First-principles data

Compound, Space group, Functional, Result
Ni₄Zr₃Sb₂As₂, I-42m, DFT-PBEsol, average volume per atom 18.4 Å^3/atom
LiTl3F6, Fm-3m, DFT-r2SCAN, energy above the convex hull 10 meV atom⁻¹; cohesive energy of the solid 3.54 eV atom⁻¹; density 7.97 g/cm³; formation energy with SOC -2.177 eV atom⁻¹